Simulation summary

With r2SCAN-L, we obtain for hexagonal AuSi in P63/mmc a volume of the unit cell (4 atoms) of 73.65 Å³.
Calculations on tetragonal GST124 (GeSb2Te4) in I-4m2 with PET-MAD-S 1.6 (machine-learned potential) yield a volume of the unit cell of 445.2 Å³, a number of formula units Z of 2 and a volume per atom of 31.80 Å³.
Calculations on rhombohedral CdIrF6 in R-3 with HISS yield a volume of the unit cell (hexagonal axes, Z = 3) of 366.2 Å³.
Calculations on SnCdS2 in P-3m1 with r2SCAN yield a volume of the unit cell (4 atoms) of 91.37 Å³.
With SevenNet-l3i5+D3(BJ) (machine-learned potential), we obtain for trigonal AlLuO3 in P3m1 a volume of the unit cell (5 atoms) of 57.96 Å³ and a volume per atom of 11.59 Å³.
With r2SCAN+rVV10, we obtain for rhombohedral RaSrSTe in R3m a volume of the unit cell (hexagonal axes) of 434.6 Å³, a number of formula units Z of 3 and a volume per atom of 36.22 Å³.
Calculations on monoclinic Ag2MgGeO4 in Pc with r2SCAN yield a volume of the unit cell (Z = 2) of 220.5 Å³.
Calculations on alacránite (As8S9) in P2/c with HSE06+D3 yield a volume of the unit cell of 793.6 Å³ and a number of atoms in the cell of 34.